Calculated properties

r²SCAN with spin–orbit coupling gives cubic PbSn₃Te₄ [Pm-3m] (remark: The undoped crystal's own electrons and holes change the coefficient by 10 μV/K or more up to 10¹⁹ per cm³ at 300 K, up to 10¹⁹ at 600 K and up to 10²⁰ at 900 K, and the second set's often at heavier doping and lower temperature too. Those values hang on the overlap, and on giving electrons and holes the same relaxation time. r2SCAN can close a real gap. HSE06 gives these bands no gap) an undoped Seebeck coefficient at 600 K in the density-of-states scattering model of 27 μV K⁻¹ and an undoped Seebeck coefficient at 900 K in the density-of-states scattering model of 27 μV K⁻¹. r²SCAN+rVV10 gives a (103) slab of tetragonal Ba₄Bi₂O [I4mm] (Bi termination above 2 Ba and, on the other side, Ba termination above O) an average surface energy of the two slab faces of 0.77 J/m2, a height of occupied surface states above the valence-band maximum (VBM) of 0.34 eV, a depth of empty surface states below the conduction band minimum of 0.42 eV and a half the trace of the mean surface stress tensor (tensile positive) of 0.2 N/m. DFT-r2SCAN gives cubic NbRu₂Zn [Fm-3m] (remark: metallic, and in good metals electrons carry most of the heat) a ratio of bulk to shear moduli (K/G) of 2.68, a longitudinal acoustic velocity of 5.85 km/s, a transverse sound velocity of 2.92 km/s, a mean sound velocity v_m of 3.27 km/s, a Debye temperature (Θ_D) of 400 K and a lower limit of lattice thermal conductivity of 1.1 W/(m·K). DFT-r2SCAN gives trigonal LiLaBe₂H₈ [P-3] a formation energy of -0.38 eV/atom.